DFT results

LDA predicts that CoTe2 (C2/m, #12) has a volume of the unit cell (18 atoms) of 381.3 Å³.
r2SCAN gives Au4In3Sn3Sb2 (R3m, #160) a unit-cell volume (hexagonal axes) of 903.0 Å³ and a number of formula units Z of 3.